{"compound": "monoclinic Ca₆Se₅", "space_group": "C2/m", "method": "r2SCAN+rVV10", "splitting of the top two valence bands [eV]": 2.59}
{"compound": "Al3Sc(111) on LiYF4(112) (scheelite structure)", "method": "r2SCAN+rVV10", "remark": "this method failed a lab check: a work of adhesion's change between two substrates", "reversible work per unit area to separate the interface into two free surfaces [J/m2]": 0.550, "effective work of adhesion min(W_sep, 2γ_metal) [J/m2]": 0.549, "equilibrium contact angle [deg]": 129}
{"compound": "Hf2TaRh5", "space_group": "Pbam", "method": "DFT (r2SCAN)", "interband imaginary permittivity ε″ at 0.5 eV": 66, "interband imaginary permittivity ε″ at 0.75 eV": 56, "interband imaginary permittivity ε″ at 1 eV": 38, "interband imaginary permittivity ε″ at 1.25 eV": 31, "interband imaginary permittivity ε″ at 1.5 eV": 26, "interband imaginary permittivity ε″ at 2 eV": 23}
{"compound": "tetragonal RuPt₈", "space_group": "I4/mmm", "method": "DFT (r2SCAN)", "R(450 nm) [%]": 70, "R(550 nm) [%]": 75, "R(633 nm) [%]": 76, "R(650 nm) [%]": 77}
{"compound": "tetragonal Pd₂VAl", "space_group": "P4/mmm", "method": "DFT (r2SCAN)", "R(450 nm) [%]": 55, "R(550 nm) [%]": 59, "R(633 nm) [%]": 57, "R(650 nm) [%]": 57}
{"compound": "P63/mmc Pm(0001) on Fm-3m CaF2(111)", "method": "r2SCAN+rVV10", "minimum distance across the interface d_min [angstrom]": 2.44, "dipole-induced potential shift at the interface [eV]": 1.41}
{"compound": "rhombohedral MgNiFe₄O₈", "space_group": "R3m", "method": "r2SCAN+U", "ratio of bulk modulus to shear modulus": 2.49, "speed of sound (longitudinal) [km/s]": 7.62, "shear sound velocity [km/s]": 3.90, "mean acoustic wave velocity [km/s]": 4.37, "ΘD [K]": 591, "κ_min [W/mK]": 1.8}
{"compound": "hexagonal La₂PdAl₃", "space_group": "P6₃/mmc", "method": "DFT (r2SCAN)", "La 5d orbital occupancy per atom": 2.4, "mean energy of the filled lanthanum 5d states measured from the Fermi level [eV]": -2.05, "La 4f orbital occupancy per atom": 0.2, "mean energy of the filled lanthanum 4f states measured from the Fermi level [eV]": -1.37, "Pd 4d orbital occupancy per atom": 9.2, "mean energy of the filled palladium 4d states measured from the Fermi level [eV]": -3.37}
{"compound": "hexagonal ZnGa₁₅", "space_group": "P6̄m2", "method": "DFT (r2SCAN)", "formation energy per atom [eV atom⁻¹]": 0.16}
{"compound": "monoclinic CoNi₄Cu₅ (100)", "space_group": "C2/m", "system": "film thickness 6.2 Å", "method": "DFT (r2SCAN)", "workfunction [eV]": 4.50}
{"compound": "CrRh4Zn3", "space_group": "Pmmm", "method": "DFT (r2SCAN)", "EFG Vzz (Cr) [×10²¹ V/m²]": -0.49, "ηQ(Cr)": 0.75, "Cr quadrupolar coupling magnitude [MHz]": 1.78, "highest NQR transition frequency for Cr [MHz]": 0.971}
{"compound": "Mn2Fe3Pt2Ni", "space_group": "Pmm2", "system": "at 6 GPa", "method": "DFT-PBEsol", "remark": "not the ground state; doubtful: it relaxed to a cell whose proportions differ from the given one's by over 8%", "net magnetic moment μ [μB/atom]": 0.85}
{"compound": "monazite-type BiPO4", "space_group": "P21/c", "system": "O vacancy, site 4e at 0.41 0.2 0.12, in the growth that favours it most", "method": "r2SCAN with HSE06 band edges", "remark": "further charges may be stable", "defect formation enthalpy with the Fermi energy at midgap [eV]": 0.43}
{"compound": "rhombohedral V₂Ru₃Ge₂ (112̄0)", "space_group": "R3m", "system": "film thickness 6.2 Å", "method": "hybrid DFT (HSE06)", "remark": "doubtful: it includes the strain energy of another functional's geometry", "γ_surf [J/m2]": 2.46}
{"compound": "MnTiTe4", "space_group": "P2/m", "method": "r2SCAN+rVV10", "shortest Mn–Te distance [angstrom]": 2.73, "shortest Ti–Te distance [angstrom]": 2.75}
{"compound": "Al2SiTe", "space_group": "I-42d", "method": "AMSET without the carriers' screening of phonons (r2SCAN's bands fitted to HSE06's, with spin-orbit coupling)", "AMSET-calculated hole mobility μh at 600 K [cm²/Vs]": 57, "p-type PF_max (AMSET, 600 K) [μW/(cm K²)]": 32.8, "Seebeck coefficient calculated with AMSET at 600 K and a hole concentration of 10¹⁹ cm⁻³ [μV K⁻¹]": 394, "figure of merit zT at 600 K and optimal hole doping, using an assumed value of κl": 0.89, "AMSET-calculated p-type mobility at 600 K along the axis with the second-highest mobility [cm²/Vs]": 61, "intrinsic hole–polar-phonon scattering rate at 600 K [per ps]": 47.5}